First-principles data

With DFT (PBEsol), we obtain for ErCrO4 (I41/a) a unit cell volume of 277.2 Å³ and a number of atoms in the cell of 24.